Computed values

C2H3F2NO (#14) by r2SCAN+rVV10 => quadrupole coupling size (N) 2.80 MHz, highest NQR line (N) 2.34 MHz
Sr2Pd3InAs4 (#115) by r²SCAN => mean Bader basin volume (Sr) 18.8 Å³, mean Bader basin volume (Pd) 20.8 Å³, mean Bader basin volume (In) 20.5 Å³, mean Bader basin volume (As) 22.8 Å³
Sc5HfN5 (#12) by r²SCAN => reflectance (450 nm) 15 %, reflectance (550 nm) 32 %, reflectance (633 nm) 40 %, reflectance (650 nm) 41 %
NASICON-type RbSn2(PO4)3, F_O center, 18f site at (0.03, 0.83, 0.1) by r2SCAN with HSE06 band edges => transition level above valence band (+1/0) 4.53 eV, transition level below conduction band (+1/0) 1.17 eV, transition level above valence band (0/-1) 4.54 eV, transition level below conduction band (0/-1) 1.16 eV
Mg3Al14O24 (Cm) by r²SCAN => mean phonon frequency (Mg) 373 cm-1, mean phonon frequency (Al) 440 cm-1, mean phonon frequency (O) 525 cm-1
Zr4CN (#74) by r2SCAN, from the Fermi surface => mean plasma frequency 3.19 eV
Cu8Ga3 (C2/m) by r²SCAN => unscreened plasma energy of free electrons 8.25 eV, least unscreened plasma energy over polarisations 7.71 eV, lowest plasmon 15.52 eV, plasmonic quality −ε1/ε2 at 633 nm 1.2, sunlight absorbed by an opaque piece 21 %, daylight through a 10 nm film 34 %
Ag2SnSe2S (#36), Sb_Sn center by DD-RSH-CAM (remark: further charges may be stable) => transition level above valence band (+1/-1) 0.54 eV, transition level below conduction band (+1/-1) 0.53 eV
ordered Mg0.5Zn0.5S0.75Te0.25 (#65) by r²SCAN => bulk modulus 76 GPa
ZrTi2Nb2 (#13) by r²SCAN => net moment 0.00 μB per atom
LiNbO3-type ZnTiO3 (R3c) by r²SCAN => specific heat at 300 K 0.606 J/(g K)
Hf2CrZn (#123) by r²SCAN => site moments (Hf) -0.21 μB, site moments (Cr) 2.16 μB
La2Pd3AlGe4 (#115) by r²SCAN => states at the Fermi level per eV per atom of its element (La 5d) 0.46, states at the Fermi level per eV per atom of its element (La 4f) 0.090, states at the Fermi level per eV per atom of its element (Pd 4d) 0.21, states at the Fermi level per eV per atom of its element (Al 3p) 0.12, states at the Fermi level per eV per atom of its element (Ge 4s) 0.047, states at the Fermi level per eV per atom of its element (Ge 4p) 0.32
AgCuSbO4 (#13) by r2SCAN+rVV10 => computed least direct gap 0.80 eV
Sr3Ge2Sb4 (#14), V_Sr⁰ center by r²SCAN => change of the net moment by a vacancy 0.00 μB
SnMoO2 (C2/m), (11-1) surface, ending in O over SnMo by r2SCAN+rVV10 => work function 3.61 eV
Mn6Ga5 (#194) by r²SCAN => mean Bader basin volume (Mn) 12.9 Å³, mean Bader basin volume (Ga) 17.0 Å³
Sc2Pd4ZnSn (#166) by r²SCAN => field gradient Vzz (Sc) 0.13 ×10²¹ V/m², field gradient's asymmetry (Sc) 0.00, quadrupole coupling size (Sc) 0.682 MHz, highest NQR line (Sc) 0.146 MHz, field gradient Vzz (Zn) -0.25 ×10²¹ V/m², field gradient's asymmetry (Zn) 0.00
ScCo (#221), (110) slab by r²SCAN => work function 4.19 eV
gallium orthovanadate (#82), negative charge carriers (e⁻) by HSE06+SOC => highest power factor over relaxation time (300 K) 5.2 ×10¹⁰ W/(m K² s), highest power factor over relaxation time (600 K) 12 ×10¹⁰ W/(m K² s), highest power factor over relaxation time (900 K) 17 ×10¹⁰ W/(m K² s)
La2AlGaO6 (R-3) by r²SCAN (remark: doubtful) => hole mass (harmonic mean over directions) 1.635 m_e
Cd2ZnSe2Te (#156) by Stillinger-Weber (force field) => lowest optical phonon at the zone centre (negative if imaginary) 57.01 cm⁻¹
LaHfBiO6 (#149) by HSE => computed band gap 3.63 eV
MoO2(10-1) [P21/c]/Lu(10-10) [P63/mmc] interface by r2SCAN+rVV10 => work of separation 4.27 J/m², shortest distance across 2.08 Å, contact potential 1.25 eV